DFT results

According to GGA-PBEsol, La-123 (Ba2LaCu3O7) has a volume of the unit cell (13 atoms) of 175.2 Å³ and a volume per atom of 13.48 Å³.

At the GFN1-xTB (tight binding) level, Ge11Sn5 (space group No. 156) shows a unit cell volume of 429.4 Å³ and a number of formula units Z of 1.

According to GGA-PBE, fcc CrH2 (remark: not the ground state) has a volume of the conventional unit cell of 69.23 Å³, a number of formula units Z of 4 and a volume per atom of 5.769 Å³.

At the GGA-PBEsol level, VRh3Ga2 (space group P4/mmm) shows a unit cell volume of 80.06 Å³ and a number of formula units Z of 1.

At the PET-OMat-S (machine-learned potential) level, Sr2Ag2PAs (space group No. 38) shows a cell volume of 296.1 Å³ and a number of formula units Z of 2.

At the HSE06 level, Ni8Li (space group I4/mmm) shows a conventional cell volume (18 atoms) of 199.0 Å³.

According to r²SCAN, zircon-type ZrSiO4 has a unit cell volume of 262.6 Å³, a number of atoms in the cell of 24 and a volume per atom of 10.94 Å³.

According to r²SCAN+rVV10, BaBr2 (space group No. 174) has a volume of the conventional unit cell (27 atoms) of 902.9 Å³ and a volume per atom of 33.44 Å³.

According to r²SCAN, Ni3PdGe4 (space group No. 6) has a unit cell volume of 112.2 Å³ and a number of formula units Z of 1.

At the r²SCAN0 level, Li3TaSSe3 (space group No. 160) shows a unit cell volume (hexagonal axes) of 720.7 Å³, a number of formula units Z of 3 and a volume per atom of 30.03 Å³.

According to r²SCAN, Nb5Te4 (space group I4/m) has a cell volume V of 398.4 Å³ and a number of formula units Z of 2.

According to GGA-PBEsol, Ba2GeSe2TeS (space group Pm) has a cell volume V of 433.1 Å³ and a number of formula units Z of 2.